With r2SCAN+rVV10, we obtain for Pd$_3$Br$_2$Cl$_4$ (space group C2/m) a net magnetic moment per f.u. of 0.00 Bohr magnetons.